Compound; Space group; Method; Result
RuO3; Cmcm, #63; r2SCAN+rVV10; unit cell volume (Z = 4) 183.5 Å³
MgLu2CoO6; R-3, #148; SevenNet-l3i5 (machine-learned potential); "unit cell volume (hexagonal axes, 30 atoms) 328.9 Å³; volume per atom 10.96 Å³"